r2SCAN gives SrFeAl4 (#51) a T_MFA of 300 K, an asymptotic Curie temperature of 154 K, a spin-wave bandwidth of 147 meV and a max. magnon speed of 37 km/s. r²SCAN+U predicts that Mn2PaF11 (#15) has a T_MFA of 32 K, an asymptotic Curie temperature of -32 K, a spin-wave bandwidth of 1.6 meV and a max. magnon speed of 0.53 km/s. r²SCAN+U gives Ca3Mn2Si4O14 (C2/c) a T_MFA of 119 K and an asymptotic Curie temperature of 118 K. r2SCAN predicts that RbK2Cu2Cl6 (#12) has a T_MFA of 60 K, an asymptotic Curie temperature of 60 K and a spin-wave bandwidth of 128 meV. r²SCAN+U predicts that fairfieldite (Ca2Mn(PO4)2·2H2O) has a T_MFA of 5.2 K, an asymptotic Curie temperature of -5.1 K, a spin-wave bandwidth of 0.54 meV, a max. magnon speed of 0.44 km/s and a velocity of the slowest spin waves of 0.04 km/s. r2SCAN predicts that V6FeIn (#200) has a T_MFA of 449 K, an asymptotic Curie temperature of -827 K and a spin-wave bandwidth of 195 meV. r2SCAN predicts that Ta4FeNi (#124) has a T_MFA of 568 K, an asymptotic Curie temperature of 568 K and a spin-wave bandwidth of 314 meV. r²SCAN+U gives AgCoF4 (C2/m) a T_MFA of 233 K, an asymptotic Curie temperature of -241 K, a spin-wave bandwidth of 31 meV and a max. magnon speed of 17 km/s.